First-principles data

Formula & Symmetry & Theory & Result \\
\hline
KYIn$_2$I$_6$ & R3 & DFT (r2SCAN) & volume of the unit cell (hexagonal axes) 1402 Å³; number of formula units Z 3 \\
Ta$_2$VW$_3$ & P4/mmm & DFT (r2SCAN) & volume of the unit cell (Z = 1) 96.24 Å³ \\
NiIr$_2$Sn$_6$ & Immm & DFT (r2SCAN) & volume of the unit cell 377.8 Å³; number of atoms in the cell 18 \\
SrMgPdGe2 & I-4m2 & DFT (PBEsol) & volume of the unit cell 203.0 Å³; number of formula units Z 2; volume per atom 20.30 Å³ \\
LaInHgTe$_3$ & Cmcm & PET-OMat-S (machine-learned potential) & volume of the unit cell 849.9 Å³; number of formula units Z 4; volume per atom 35.41 Å³ \\
Sr$_3$Au$_2$ & R$\bar{3}$ & r²SCAN+rVV10 & volume of the unit cell (hexagonal axes) 1464 Å³; number of formula units Z 9; volume per atom 32.54 Å³ \\
Be$_4$IrAl & F$\bar{4}$3m & hybrid DFT (HSE06) & volume of the unit cell (24 atoms) 224.6 Å³ \\
Ca$_2$Rh$_3$Si$_5$ & Ibam & DFT (r2SCAN) & volume of the unit cell (Z = 4) 656.8 Å³ \\
YMn3O6 & C2/m & DFT (r2SCAN) & volume of the unit cell 230.0 Å³; number of atoms in the cell 20; volume per atom 11.50 Å³ \\
Ca$_2$SnS$_4$ & Pbam & SevenNet-0 (machine-learned potential) & volume of the unit cell (14 atoms) 325.7 Å³ \\
Zr2PdAuCu2In2 & P-4m2 & HSE12s & volume of the unit cell (Z = 1) 140.7 Å³ \\
Ga$_2$HfTaN$_5$ & Pca2$_1$ & DFT (r2SCAN) & volume of the unit cell (Z = 8) 828.0 Å³ \\
LiLaSnP2 & Cmc21 & DFT (r2SCAN) & volume of the unit cell 483.4 Å³; number of formula units Z 4 \\
Y$_4$Bi$_2$S$_9$ & C2/m & HSE06+D3 & volume of the unit cell (Z = 2) 732.9 Å³ \\
MgPbPt$_6$O$_8$ & Pm$\bar{3}$ & MACE-MPA-0 (machine-learned potential) & volume of the unit cell 198.1 Å³; number of atoms in the cell 16 \\
La$_2$Fe$_2$Al$_2$C & C2/m & HISS & volume of the unit cell (14 atoms) 266.5 Å³ \\
GdAgGe & P$\bar{6}$2m & PET-OMat-S (machine-learned potential) & volume of the unit cell (Z = 3) 194.2 Å³ \\
K$_2$AgIn$_3$Se$_6$ & C2/c & PBE0 & volume of the unit cell 2978 Å³; number of atoms in the cell 96; volume per atom 31.02 Å³ \\
Ga2S3 & R-3c & GAM & volume of the unit cell (hexagonal axes) 576.3 Å³; number of atoms in the cell 30 \\
Mn$_3$Fe$_4$CdO$_{12}$ & C2/m & PBE+U & volume of the unit cell 423.6 Å³; number of atoms in the cell 40 \\
Pd$_2$NiIn$_3$ & P4/mmm & hybrid DFT (HSE06) & volume of the unit cell (6 atoms) 100.2 Å³; volume per atom 16.69 Å³ \\
Mg$_{24}$Al$_{15}$AsN$_{32}$ & P1 & r²SCANh & volume of the unit cell (72 atoms) 784.1 Å³ \\
Au$_2$Mg$_3$ & R$\bar{3}$m & DFT (PBEsol) & volume of the unit cell (hexagonal axes) 290.3 Å³; number of atoms in the cell 15 \\
Au$_4$NBr & P$\bar{4}$3m & DFT (PBEsol) & volume of the unit cell (Z = 1) 132.3 Å³ \\
BaPt$_2$P$_3$ & P2$_1$/c & DFT (r2SCAN) & volume of the unit cell (Z = 4) 543.6 Å³; volume per atom 22.65 Å³ \\
TaVO$_5$ & Pmc2$_1$ & DFT (r2SCAN) & volume of the unit cell 213.8 Å³; number of formula units Z 2 \\
Ti$_2$MnAu$_2$CoAl$_2$ & P$\bar{4}$m2 & PET-OMat-S (machine-learned potential) & volume of the unit cell 116.7 Å³; number of formula units Z 1 \\
Zr$_4$C$_3$ & R$\bar{3}$m & DFT (r2SCAN) & volume of the unit cell (hexagonal axes, 21 atoms) 316.5 Å³; volume per atom 15.07 Å³ \\
CaMgAu$_2$ & R$\bar{3}$m & DFT (PBEsol) & volume of the unit cell (hexagonal axes, 12 atoms) 254.8 Å³; volume per atom 21.23 Å³ \\
NbMoS4 & P-6m2 & rev-vdW-DF2 & volume of the unit cell (6 atoms) 111.7 Å³ \\
InWO$_4$F & C2/m & DFT (r2SCAN) & volume of the unit cell 481.0 Å³; number of formula units Z 4; volume per atom 17.18 Å³ \\
CsYW$_2$O$_8$ & P$\bar{3}$m1 & hybrid DFT (HSE06) & volume of the unit cell (12 atoms) 265.9 Å³ \\